r2SCAN+U run on SrV0.5Ge0.5O3 (space group Pm-3m), random alloy finished: mean magnitude of ms(V) inside atomic spheres = 0.79 μ_B